Task: estimate the r2SCAN result for β′-Mg9Si5.
Answer: formation energy relative to the convex hull 70 meV per atom, cohesive energy (E_coh) 2.89 eV per atom and density 2.20 g cm⁻³

Task: estimate the r2SCAN result for RbTlZnF6 (space group P312).
Answer: formation energy relative to the convex hull 28 meV per atom, cohesive energy (E_coh) 3.50 eV per atom, density 4.71 g cm⁻³ and SOC-corrected formation energy -2.427 eV per atom

Task: estimate the r2SCAN+rVV10 result for SrCa2SnBr8 (space group P2/m, No. 10).
Answer: formation energy relative to the convex hull 35 meV per atom, cohesive energy (E_coh) 3.74 eV per atom, density 3.78 g cm⁻³ and SOC-corrected formation energy -1.922 eV per atom

Task: estimate the r2SCAN result for Tl2HgF4 (space group Cmmm, No. 65).
Answer: formation energy relative to the convex hull 76 meV per atom, cohesive energy (E_coh) 2.89 eV per atom, density 7.04 g cm⁻³ and SOC-corrected formation energy -1.665 eV per atom

Q: What does r2SCAN give for Li3AgO3 (space group P42/mnm, No. 136)?
A: The formation energy relative to the convex hull is 0.0 meV per atom, the cohesive energy (E_coh) is 3.74 eV per atom and the density is 4.00 g cm⁻³.

Q: What does r2SCAN give for Ca2MgAsP (space group Cmc21, No. 36)?
A: The formation energy relative to the convex hull is 0.0 meV per atom, the cohesive energy (E_coh) is 3.69 eV per atom and the density is 2.85 g cm⁻³.

Q: What does r2SCAN+rVV10 give for ordered GeSe0.25S0.75 (space group P-1, No. 2)?
A: The formation energy relative to the convex hull is 27 meV per atom, the cohesive energy (E_coh) is 3.78 eV per atom and the density is 4.44 g cm⁻³.

Task: estimate the r2SCAN result for AgAuS3 (space group P21/c).
Answer: formation energy relative to the convex hull 96 meV per atom, cohesive energy (E_coh) 3.03 eV per atom, density 5.90 g cm⁻³ and SOC-corrected formation energy 0.004 eV per atom

Task: estimate the r2SCAN+rVV10 result for C6H12ClNO3 (space group P21, No. 4).
Answer: formation energy relative to the convex hull 146 meV per atom, cohesive energy (E_coh) 4.35 eV per atom and density 1.54 g cm⁻³

Task: estimate the r2SCAN result for Ca4MgAl2Si3O14 (space group P1).
Answer: formation energy relative to the convex hull 35 meV per atom, cohesive energy (E_coh) 6.22 eV per atom and density 3.00 g cm⁻³
Experiment gives Ca4MgAl2Si3O14 (melilite, P-421m) a density of 2.95 g/cm³.

Q: What does r2SCAN give for Rb2GaF5 (space group P4/mmm, No. 123)?
A: The formation energy relative to the convex hull is 8 meV per atom, the cohesive energy (E_coh) is 4.14 eV per atom and the density is 3.72 g cm⁻³.

Task: estimate the r2SCAN result for ordered Mg2Ge0.5Si0.5 (space group R-3m, No. 166).
Answer: formation energy relative to the convex hull 0.0 meV per atom, cohesive energy (E_coh) 2.84 eV per atom and density 2.57 g cm⁻³

Q: What does r2SCAN+rVV10 give for Y2SiCl2 (space group P-3m1, No. 164)?
A: The formation energy relative to the convex hull is 0.0 meV per atom, the cohesive energy (E_coh) is 5.09 eV per atom and the density is 3.53 g cm⁻³.

Task: estimate the r2SCAN result for LiPdIO6 (space group P-31c).
Answer: formation energy relative to the convex hull 13 meV per atom, cohesive energy (E_coh) 3.36 eV per atom, density 5.34 g cm⁻³ and SOC-corrected formation energy -0.688 eV per atom

Q: What does r2SCAN give for ZnCr5S8 (space group I-4m2, No. 119)?
A: The formation energy relative to the convex hull is 19 meV per atom, the cohesive energy (E_coh) is 4.07 eV per atom and the density is 3.83 g cm⁻³.

Q: What does r2SCAN+rVV10 give for RbTlCl3 (space group R-3, No. 148)?
A: The formation energy relative to the convex hull is 29 meV per atom, the cohesive energy (E_coh) is 2.99 eV per atom, the density is 4.10 g cm⁻³ and the SOC-corrected formation energy is -1.544 eV per atom.

Q: What does r2SCAN+rVV10 give for Ba6As2NBr3 (space group C2/m, No. 12)?
A: The formation energy relative to the convex hull is 32 meV per atom, the cohesive energy (E_coh) is 4.12 eV per atom and the density is 4.86 g cm⁻³.

Q: What does r2SCAN give for BaBeH4 (space group P42/nmc, No. 137)?
A: The formation energy relative to the convex hull is 6 meV per atom, the cohesive energy (E_coh) is 3.05 eV per atom and the density is 3.24 g cm⁻³.

Task: estimate the r2SCAN+rVV10 result for RbAuBr2 (space group R-3m, No. 166).
Answer: formation energy relative to the convex hull 164 meV per atom, cohesive energy (E_coh) 2.84 eV per atom, density 3.84 g cm⁻³ and SOC-corrected formation energy -0.912 eV per atom

Task: estimate the r2SCAN+rVV10 result for Ba8As5 (space group C2/m, No. 12).
Answer: formation energy relative to the convex hull 123 meV per atom, cohesive energy (E_coh) 3.74 eV per atom and density 4.05 g cm⁻³

Q: What does r2SCAN give for LiAgSb2Se4 (space group P2/m)?
A: The formation energy relative to the convex hull is 27 meV per atom, the cohesive energy (E_coh) is 2.91 eV per atom, the density is 5.92 g cm⁻³ and the SOC-corrected formation energy is -0.445 eV per atom.

Q: What does r2SCAN+rVV10 give for WSeS (space group P-3m1)?
A: The formation energy relative to the convex hull is 13 meV per atom, the cohesive energy (E_coh) is 5.48 eV per atom, the density is 8.44 g cm⁻³ and the SOC-corrected formation energy is -0.728 eV per atom.

Task: estimate the r2SCAN+U+rVV10 result for MnH10C8O12 (space group P-1, No. 2).
Answer: formation energy relative to the convex hull 197 meV per atom and density 2.06 g cm⁻³

Q: What does r2SCAN+rVV10 give for Na6GeBr8 (space group Fm-3m, No. 225)?
A: The formation energy relative to the convex hull is 3 meV per atom, the cohesive energy (E_coh) is 3.06 eV per atom and the density is 3.47 g cm⁻³.